{"compound": "SrHg", "space_group": "Pm-3m", "method": "PET-OMAD-S (machine-learned potential)", "elastic stiffness c44 [GPa]": 17.13, "VRH Poisson's ratio": 0.255, "polycrystalline longitudinal elastic wave velocity v_l [km/s]": 2.649, "aggregate shear-wave velocity V_S [km/s]": 1.518, "Θ_D (elastic) [K]": 161.7}
{"compound": "NaScSe2", "space_group": "R-3m, rhombohedral", "method": "rSCAN", "m_e* [m₀]": 0.65}